Calculated properties

Formula  Symmetry  Functional  Result
Rb2Cu2AuBr6  C2/m  r2SCAN+rVV10  nearest-neighbour Cu–Br distance 2.32 Å; nearest-neighbour Au–Br distance 2.60 Å; nearest-neighbour Rb–Br distance 3.41 Å
Rh$_4$Zn$_2$GaSn  P4/mmm  r²SCAN  nearest-neighbour Rh–Ga distance 2.61 Å; nearest-neighbour Rh–Zn distance 2.61 Å; nearest-neighbour Rh–Sn distance 2.67 Å
Sr$_2$IrAuN  P4/mmm  r²SCAN  nearest-neighbour Ir–N distance 1.88 Å; nearest-neighbour Sr–N distance 2.71 Å; nearest-neighbour Sr–Au distance 3.30 Å
NdMo$_6$Se$_8$  R$\bar{3}$  r²SCAN  nearest-neighbour Mo–Se distance 2.52 Å; nearest-neighbour Nd–Se distance 2.89 Å
C$_{17}$H$_{10}$Br$_2$O$_4$S  P$\bar{1}$  r2SCAN+rVV10  nearest-neighbour C–H distance 1.08 Å; nearest-neighbour C–O distance 1.23 Å; shortest C–C distance 1.34 Å; nearest-neighbour O–S distance 1.45 Å; nearest-neighbour C–Br distance 1.89 Å
magnesium aluminate  R3m  r²SCAN  nearest-neighbour Al–O distance 1.81 Å; nearest-neighbour Mg–O distance 1.90 Å
KLiMn2F6  R3  r2SCAN+U  nearest-neighbour Li–F distance 2.08 Å; nearest-neighbour Mn–F distance 2.09 Å; nearest-neighbour K–F distance 2.52 Å
ZrNi$_2$P$_2$  P$\bar{3}$m1  r²SCAN  nearest-neighbour Ni–P distance 2.21 Å; nearest-neighbour Zr–P distance 2.67 Å
UAm$_2$N$_4$  Pbam  r²SCAN  nearest-neighbour U–N distance 2.10 Å; nearest-neighbour Am–N distance 2.36 Å
CsMgRuCl$_6$  P312  r2SCAN+rVV10  nearest-neighbour Ru–Cl distance 2.37 Å; nearest-neighbour Mg–Cl distance 2.49 Å; nearest-neighbour Cs–Cl distance 3.41 Å
HfCu$_2$Zn$_3$  P6$_3$/mmc  r²SCAN  nearest-neighbour Cu–Zn distance 2.46 Å; shortest Zn–Zn distance 2.62 Å; nearest-neighbour Hf–Cu distance 2.73 Å
NbAu  P4/mmm  r²SCAN  shortest Au–Au distance 2.88 Å; shortest Nb–Nb distance 2.88 Å
LaPd$_4$Cu$_2$  I4/mmm  r²SCAN  shortest Cu–Cu distance 2.62 Å; shortest Pd–Pd distance 2.70 Å; nearest-neighbour La–Pd distance 2.80 Å
K$_3$PbMn$_2$F$_9$  P$\bar{3}$m1  r2SCAN+U  nearest-neighbour Mn–F distance 2.07 Å; nearest-neighbour Pb–F distance 2.40 Å; nearest-neighbour K–F distance 2.78 Å
Fr$_2$AgScF$_6$  Fm$\bar{3}$m  r²SCAN  nearest-neighbour Sc–F distance 2.03 Å; nearest-neighbour Ag–F distance 2.50 Å; nearest-neighbour Fr–F distance 3.21 Å
YPd$_4$CuAl$_2$  R$\bar{3}$m  r²SCAN  nearest-neighbour Pd–Cu distance 2.48 Å; nearest-neighbour Pd–Al distance 2.59 Å; nearest-neighbour Y–Pd distance 2.95 Å
Pb2Cm2O7  Fd-3m  r²SCAN  nearest-neighbour Pb–O distance 2.17 Å; nearest-neighbour distance d(Cm–O) 2.35 Å
V$_4$CSe$_5$  C2/m  r²SCAN  nearest-neighbour V–C distance 1.93 Å; nearest-neighbour V–Se distance 2.44 Å
Hf2ZrIr  Cmcm  r²SCAN  nearest-neighbour Hf–Ir distance 2.65 Å; nearest-neighbour Zr–Ir distance 2.90 Å
CuZn$_2$F$_6$  Pnnm  r2SCAN+U  nearest-neighbour Cu–F distance 1.88 Å; nearest-neighbour Zn–F distance 1.98 Å
manganese sesquioxide  P$\bar{1}$  r2SCAN+U  nearest-neighbour Mn–O distance 1.89 Å
Ca$_2$MgAg$_3$Zn$_4$  P$\bar{4}$m2  r²SCAN  nearest-neighbour Ag–Zn distance 2.57 Å; nearest-neighbour Mg–Zn distance 2.72 Å; nearest-neighbour Ca–Ag distance 3.19 Å
Cd(OH)Cl  P63mc  r2SCAN+rVV10  nearest-neighbour O–H distance 0.97 Å; nearest-neighbour Cd–O distance 2.26 Å; nearest-neighbour H–Cl distance 2.65 Å
C$_6$H$_6$N$_{10}$O$_{10}$  P2$_1$/c  r2SCAN+rVV10  nearest-neighbour H–O distance 0.97 Å; nearest-neighbour H–N distance 1.06 Å; nearest-neighbour O–N distance 1.22 Å; shortest N–N distance 1.27 Å; nearest-neighbour C–N distance 1.33 Å; shortest C–C distance 1.40 Å
NaSrScF$_6$  P$\bar{3}$1c  r²SCAN  nearest-neighbour Sc–F distance 2.02 Å; nearest-neighbour Na–F distance 2.27 Å; nearest-neighbour Sr–F distance 2.44 Å
Sr$_2$Pd$_2$Zn$_3$  C2/m  r²SCAN  nearest-neighbour Pd–Zn distance 2.58 Å; nearest-neighbour Sr–Pd distance 3.04 Å
CaAu2Bi  Amm2  r²SCAN  shortest Au–Au distance 2.83 Å; nearest-neighbour Au–Bi distance 2.91 Å; nearest-neighbour Ca–Au distance 3.04 Å
proustite (silver thioarsenite)  -  r²SCAN  nearest-neighbour As–S distance 2.28 Å; nearest-neighbour Ag–S distance 2.44 Å
Ag$_6$ZnSb  P4/mmm  r²SCAN  shortest Ag–Ag distance 2.81 Å; nearest-neighbour Ag–Zn distance 2.88 Å; nearest-neighbour Ag–Sb distance 2.93 Å
NdNiIn  P-62m  r²SCAN  nearest-neighbour Ni–In distance 2.70 Å; nearest-neighbour Nd–Ni distance 3.00 Å
C$_{10}$H$_8$O$_4$  C2/c  r2SCAN+rVV10  nearest-neighbour H–O distance 1.01 Å; nearest-neighbour C–H distance 1.08 Å; nearest-neighbour C–O distance 1.24 Å; shortest C–C distance 1.45 Å
La$_8$P$_3$OSe$_4$  R$\bar{3}$m  r2SCAN+rVV10  nearest-neighbour La–O distance 2.80 Å; nearest-neighbour La–P distance 2.92 Å; nearest-neighbour La–Se distance 3.05 Å